DFT results

LiGaSi in F-43m by HSE06 hybrid DFT → computed least direct gap 2.14 eV, computed band gap with spin-orbit coupling 0.52 eV
cubic CuInSn in F4̄3m by r2SCAN meta-GGA → electrons per atom (filled shells, Sn 5s) 1.4, band centre from the Fermi level (filled shells, Sn 5s) -7.30 eV, electrons per atom (filled shells, Sn 5p) 2.7, band centre from the Fermi level (filled shells, Sn 5p) -3.37 eV
orthorhombic HfAgIn in Cmcm by r2SCAN meta-GGA → interband ε2 (3 eV) 18, interband ε2 (5 eV) 10
hexagonal Rb₃Sc₂Br₉ in P6₃/mmc by r2SCAN+rVV10 → field gradient Vzz (Sc) 0.59 ×10²¹ V/m², field gradient's asymmetry (Sc) 0.00, quadrupole coupling size (Sc) 3.11 MHz, highest NQR line (Sc) 0.667 MHz
monoclinic Li₃La₂NpSe₆ in C2/m by r2SCAN+rVV10 → distance to the next valence band of its spin 0.00 eV
Au(111) on top of Si-terminated La₂SiO₅(010) by r2SCAN+rVV10 (remark: this method failed a lab check: a work of adhesion's change between two substrates) → work of separation 0.68 J/m², work of adhesion (at most twice the metal's surface energy) 0.68 J/m², contact angle 116 degrees
tetragonal TiH₂(112)/orthorhombic YF₃(010) by r2SCAN+rVV10 (remark: this method failed a lab check: work of separation) → work of separation 0.961 J/m²
CaLaPd8B2 in P6/mmm by r2SCAN meta-GGA → permittivity at 633 nm (ε1) -2.5, permittivity at 633 nm (ε2) 22